{"formula": "tetragonal Pt2MnTa", "sg": "No. 139", "xc": "WC", "remark": "other calculations of this phase find no net moment", "total spin moment [μB per formula unit]": 2.67}
{"formula": "monoclinic CuBa5C2O2", "sg": "No. 12", "xc": "DFT-r2SCAN", "remark": "the magnetic order is undecided", "total spin moment [μB per formula unit]": 0.22}
{"formula": "orthorhombic CoCeCsS3", "sg": "No. 63", "xc": "r2SCAN+rVV10", "total spin moment [μB per formula unit]": 2.00}
{"formula": "orthorhombic BiSr4SbTe", "sg": "No. 24", "xc": "r2SCAN+rVV10", "total spin moment [μB per formula unit]": 0.00}
{"formula": "rhombohedral HfPbBa2O6", "sg": "No. 155", "xc": "DFT-HSE06", "total spin moment [μB per formula unit]": 0.00}
{"formula": "monoclinic GdI2Br", "sg": "No. 12", "xc": "r2SCAN+rVV10", "total spin moment [μB per formula unit]": 0.00}
{"formula": "full-Heusler InHfPd2", "xc": "rev-vdW-DF2", "total spin moment [μB per formula unit]": 0.00}
{"formula": "orthorhombic Ni6CoFe5", "sg": "No. 65", "xc": "DFT-PBEsol", "remark": "another spin order may be lower", "total spin moment [μB per formula unit]": 18.51}